Calculated properties

crystal	symmetry	case	theory	remark	result
ZnSrCs2Cl6	Fm-3m	-	r²SCAN + SOC	-	valence spin splitting 0.00 meV; valence spin splitting coefficient α 0.00 eV Å; conduction spin splitting 0.00 meV; conduction spin splitting coefficient α 0.00 eV Å
Sn2CaN2	R-3m	-	r²SCAN+rVV10	-	electron mass (in the ab plane) 0.68 m_e; electron mass (along c) 5.3 m_e
Sc5Sn3	I4/mcm	-	r²SCAN	-	resistivity times mean free path along worst axis 88.0 ×10⁻¹⁶ Ω m²; spin polarisation of current -17 %
NASICON-type sodium zirconium phosphate	-	hole-type charge carriers	HSE06 + SOC	-	highest power factor over relaxation time (300 K) 7.0 ×10¹⁰ W/(m K² s); highest power factor over relaxation time (600 K) 12 ×10¹⁰ W/(m K² s); highest power factor over relaxation time (900 K) 13 ×10¹⁰ W/(m K² s)
ZnGa2O4(110)/Ta(110) junction	-	-	r²SCAN+rVV10	this method missed its lab check	static permittivity of the film's bulk crystal along the normal 10.5; electronic permittivity of the film's bulk crystal along the normal 3.87
MnCaCsCl5	C2/c	-	r²SCAN + SOC	-	magnetic anisotropy constant 0.011 MJ/m³; magnetic anisotropy energy 0.017 meV per magnetic atom; spin magnetisation 0.23 T
Mg4P6N12S	I-43m	holes	r²SCAN + SOC	The holes are so heavy that they may hop rather than move in bands, which the calculation assumes	highest power factor over relaxation time (300 K) 21 ×10¹⁰ W/(m K² s); highest power factor over relaxation time (600 K) 24 ×10¹⁰ W/(m K² s); highest power factor over relaxation time (900 K) 25 ×10¹⁰ W/(m K² s)
RbAuF6	R-3	holes	HSE06 + SOC	The holes are so heavy that they may hop rather than move in bands, which the calculation assumes	Seebeck coefficient at 300 K (doping 1e+18 per cm³) 849 μV/K; Seebeck coefficient at 300 K (doping 1e+19 per cm³) 650 μV/K; Seebeck coefficient at 300 K (doping 1e+20 per cm³) 452 μV/K; Seebeck coefficient at 300 K (doping 1e+21 per cm³) 251 μV/K
Na3Sb3O6(AsO4)2	P21/c	-	HSE	-	calculated least direct gap 3.84 eV; calculated band gap with spin-orbit coupling 3.62 eV; calculated least direct gap with spin-orbit coupling 3.84 eV
1T-zirconium ditelluride	-	-	HSE06 + SOC	-	undoped conductivity over relaxation time (300 K) 62 ×10¹⁸ per Ω m s; undoped conductivity over relaxation time (600 K) 64 ×10¹⁸ per Ω m s; undoped conductivity over relaxation time (900 K) 68 ×10¹⁸ per Ω m s
C3HO6Tb	Pnma	-	r²SCAN+rVV10	-	electron density of states mass 6.9 m_e; effective density of conduction states at 300 K 4.5e+20 per cm³; distance to the next conduction band 0.00 eV; hole mass 2.6 m_e; hole density of states mass 6.0 m_e; effective density of valence states at 300 K 3.7e+20 per cm³
Ni2Th	Cmmm	(111) surface plane, treated as non-magnetic	r²SCAN	-	surface energy 1.30 J/m2
SiCAs2	Pmn21	-	rev-vdW-DF2	-	volume 17.4 Å³/atom
ordered Cs0.8Rb0.2H	R-3m	-	r²SCAN+rVV10 shifted to the HSE06 gap	-	onset of direct absorption at 1 per μm 3.29 eV; calculated onset above band gap 0.01 eV; onset of direct absorption at 10 per μm 3.97 eV; direct absorption at 589 nm 0.00 per μm; efficiency of an ideal solar cell 0.5 μm thick by direct absorption 2.3 %
Zr2TiNiPd3As4	Pm	-	r²SCAN	-	field gradient Vzz (Ti) 3.09 ×10²¹ V/m²; field gradient's asymmetry (Ti) 0.91; quadrupole coupling size (Ti) 18.5 MHz; highest NQR line (Ti) 3.61 MHz; field gradient Vzz (Ni) -2.48 ×10²¹ V/m²; field gradient's asymmetry (Ni) 0.40
ordered Ta0.25Nb0.75Ni2Cu	Fmm2	under 2.5 GPa pressure	r²SCAN	-	lattice constant a 8.573 Å; lattice constant b 10.38 Å; lattice constant c 8.806 Å; density 10.03 g/cm³; mean distance to the nearest neighbour 2.488 Å; shortest distance from Ni to its first shell of neighbours 2.472 Å
Rb2KScF6	P21/c	-	r²SCAN	-	calculated least direct gap 7.62 eV
Th3S3H3IBr2	Cm	-	r²SCAN+rVV10	doubtful	hole mass (harmonic mean over directions) 1.101 m_e
Pu3ScK4O12	Im-3m	-	r²SCAN	-	magnetisation 0.28 T
CoTlRbI4	P21/m	-	r²SCAN+U+rVV10	-	sizes of spin moments (with spin-orbit coupling, Co) 2.57 μB
bixbyite yttria	-	n-type carriers	r²SCAN + SOC	-	Seebeck coefficient at 300 K (doping 1e+18 per cm³) -418 μV/K; Seebeck coefficient at 300 K (doping 1e+19 per cm³) -226 μV/K; Seebeck coefficient at 300 K (doping 1e+20 per cm³) -76 μV/K; Seebeck coefficient at 300 K (doping 1e+21 per cm³) -14 μV/K
DyAgSe2	P212121	(001) surface, ending in Se over DyAg, Se and Se, from the bulk band edges	r²SCAN	4f levels left out	surface electron affinity 4.46 eV
Rb3O4F	Immm	-	HSE	-	sizes of the largest moments within atomic spheres (O) 0.34 μB
RuOs2GaAlSi3	P-1	-	r²SCAN	-	shear modulus 121 GPa; Young's modulus 306 GPa
Y7AsS5	Cmcm	-	HSE	-	calculated band gap 0.00 eV
C15H17N3O4S	P21	-	r²SCAN+rVV10	-	calculated least direct gap 2.94 eV
AlGa2Cu2Ba	Cmcm	-	r²SCAN	-	unscreened plasma energy of free electrons 3.13 eV; least unscreened plasma energy over polarisations 2.25 eV; lowest plasmon 11.99 eV; plasmonic quality −ε1/ε2 at 633 nm 0.00; sunlight absorbed by an opaque piece 41 %; daylight through a 10 nm film 17 %
ordered In0.25Al0.75As	P-43m	V_Al defect	HSE	-	emission width at 300 K (electron capture at charge -1) 0.23 eV
ZrN(100)/CaSc2O4(001) junction	-	-	r²SCAN+rVV10	this method failed a lab check: work of separation	work of separation 1.69 J/m²
SnNiIr2	P4/mmm	cell parameters taken from Co2NiSn	GGA-PBEsol	-	mean distance to the nearest neighbour 2.590 Å; mean distance from the Ir site to its 12 nearest neighbours 2.598 Å
SnRh3	I4/mmm	-	r²SCAN	-	net magnetic moment 0.22 μB/atom
AlZn2Ni3	P-3m1	-	r²SCAN	-	mean Bader charge (Ni) -0.74 e; mean Bader charge (Zn) 0.21 e; mean Bader charge (Al) 1.81 e